We ran r2SCAN meta-GGA on LaRhS₃ (No. 62) and found that its formation energy from the elements is -1.56 eV/atom.
We ran DFT (PBEsol) on SrCaPtAl (No. 160) and found that its formation energy from the elements is -0.63 eV/atom.
We ran r2SCAN meta-GGA on GaZr₂AsSeS (No. 115) and found that its formation energy from the elements is -1.32 eV/atom.
We ran HSE06 hybrid DFT on Sr₅Bi₂O₂ (No. 46) and found that its formation energy from the elements is -1.81 eV/atom.
When LaNiPdGa (No. 187) is calculated with r2SCAN meta-GGA, the formation energy from the elements is -0.66 eV/atom.
We ran r2SCAN meta-GGA on Ga₂Se₅ (No. 12) and found that its formation energy from the elements is -0.47 eV/atom.
We ran r2SCAN+U on K₃Ni₂Cl₇ (No. 139) and found that its formation energy from the elements is -1.62 eV/atom.
We ran r2SCAN+rVV10 on C₁₆H₁₆S₂ (No. 14) and found that its formation energy from the elements is 0.00 eV/atom.
When orthorhombic PdS₂ (No. 61) is calculated with rev-vdW-DF2, the formation energy from the elements is -0.32 eV/atom. In experiments on PdS2 (Pbca), the formation enthalpy is -19.4 kcal/mol (298 K).
When TiInB (No. 164) is calculated with r2SCAN meta-GGA, the formation energy from the elements is -0.65 eV/atom.
When CaNiO (No. 131) is calculated with r2SCAN meta-GGA, the formation energy from the elements is -1.58 eV/atom.
We ran HSE06 hybrid DFT on LBO (LiB3O5) (Pna21) and found that its formation energy from the elements is -2.52 eV/atom. Measurements on LiB3O5 (Pna21) find a formation enthalpy of -2335.9 kJ/mol (orthorhombic, 298 K).
We ran HSE06 hybrid DFT on PdSe₅ (No. 148) and found that its formation energy from the elements is -0.15 eV/atom.
We ran r2SCAN meta-GGA on LiSrN (No. 131) and found that its formation energy from the elements is -0.61 eV/atom.
We ran r2SCAN meta-GGA on Sr4Ca (R-3m) and found that its formation energy from the elements is 0.01 eV/atom.
We ran r2SCAN+rVV10 on Pd2Se3 (Pmmn) and found that its formation energy from the elements is -0.31 eV/atom.
When NbCrPt₅ (No. 71) is calculated with r2SCAN meta-GGA, the formation energy from the elements is -0.56 eV/atom.
We ran PET-MAD-S 1.6 (machine-learned potential) on CaScTaCu2 (I-4m2) (remark: doubtful: it relaxed to a cell whose proportions differ from the given one's by over 8%) and found that its formation energy from the elements is 0.21 eV/atom.
When MnNi3Al4 (Pmmm) is calculated with r2SCAN meta-GGA, the formation energy from the elements is -0.54 eV/atom.
We ran r2SCAN+U on La₄Mn₆O₁₉ (No. 197) and found that its formation energy from the elements is -2.54 eV/atom.
When BaInBi (No. 156) is calculated with DFT-LDA, the formation energy from the elements is -0.66 eV/atom.
We ran r2SCAN meta-GGA on Fe₃PdPt₁₂ (No. 123) and found that its formation energy from the elements is -0.24 eV/atom.
When CsMg₄Sb₂As (No. 123) is calculated with r2SCAN+rVV10, the formation energy from the elements is -0.69 eV/atom.
When TaMoC (No. 129) is calculated with r2SCAN meta-GGA, the formation energy from the elements is -0.47 eV/atom.
When ordered SiTe₀.₅Se₀.₅ (No. 166) is calculated with r2SCAN meta-GGA, the formation energy from the elements is 0.23 eV/atom.
We ran r2SCAN+U on Fe₂CrVO₆ (No. 146) and found that its formation energy from the elements is -2.07 eV/atom.
When La₄GeP₂ (No. 63) is calculated with r2SCAN+rVV10, the formation energy from the elements is -1.34 eV/atom.
When NiInO₃ (No. 146) is calculated with HSE06 hybrid DFT, the formation energy from the elements is -1.27 eV/atom.
We ran r2SCAN, corrected for spin-orbit coupling on C40 TaSi2 (P6422) and found that its formation energy from the elements is -0.46 eV/atom. In the lab, TaSi2 (P6422) shows a formation enthalpy of -119 kJ/mol (298 K).
We ran r2SCAN meta-GGA on MoAl12 (Im-3) and found that its formation energy from the elements is -0.11 eV/atom.
When HfMnRh₆ (No. 123) is calculated with r2SCAN meta-GGA, the formation energy from the elements is -0.48 eV/atom.
When InAs (Cmcm) is calculated with WC (remark: doubtful: it includes the strain energy of another functional's geometry), the formation energy from the elements is -0.06 eV/atom. In experiments on InAs (zincblende, F-43m), the formation enthalpy is -57.7 kJ/mol (300 K).